[MACE-MPA-0 (machine-learned potential)] MgCu2SiS2TeSe (space group Cm, No. 8): unit cell volume (Z = 2) = 351.8 Å³
[PET-OMAD-S (machine-learned potential)] cubic Laves phase HfV2: cell volume V (Z = 8) = 376.1 Å³
[r²SCAN+D4] GeTe (space group Pnma, No. 62): cell volume V = 229.6 Å³, number of atoms in the cell = 8
[vdW-DF3-opt2] ordered Hg0.75Zn0.25Se (space group R3m, No. 160): volume of the conventional unit cell (hexagonal axes, 24 atoms) = 673.1 Å³, volume per atom = 28.04 Å³
[HSE06 hybrid DFT] CdZn3Se3Te (space group P3m1, No. 156): cell volume = 207.7 Å³, number of formula units Z = 1
[r²SCAN+rVV10] Bi2SbSe5 (space group P2/m): unit cell volume = 1848 Å³, number of formula units Z = 8
[OFR2] PtNiSi4 (space group R-3m, No. 166): unit cell volume (hexagonal axes, Z = 3) = 262.3 Å³
[HSE06 hybrid DFT] Ba2Cu2Cr2TeS5 (space group Pm, No. 6): cell volume V = 265.8 Å³, number of formula units Z = 1